Computed values

Al-Mg-O glass (cation ratio Al:Mg = 76:24) by r²SCAN+rVV10 (remark: a learned potential made the glass) → dens. 3.056 g/cc, Young's modulus 139.756 GPa, cation coordination number (mean) 4.516, average nearest-neighbor bond length 1.854 Å, formation energy per atom -3.164 eV atom⁻¹
tetragonal Cl$_8$CuLi$_6$ (I4/mmm, #139) by r²SCAN+U → ⟨q$_{Bader}$⟩(Li) 0.91 e, ⟨q$_{Bader}$⟩(Cu) 1.03 e, ⟨q$_{Bader}$⟩(Cl) -0.81 e
SrMgZnN2 (I4mm) by vdW-DF-cx → min. optical phonon freq. at Γ (imag. as negative) -154.0 cm-1
rhombohedral Ba$_2$O$_{16}$Zr$_7$ (R$\bar{3}$, #148) by r2SCAN meta-GGA → magnetic moment per atom 0.00 μB/atom